At the r2SCAN+U level, Sr2CuO2Cl2 (I4/mmm) (remark: in its own antiferromagnetic order) shows a magnetic moment of 0.00 μB/formula unit. According to r2SCAN+rVV10, Ru3Bi5 (P-1) has a magnetic moment of 0.00 μB/formula unit.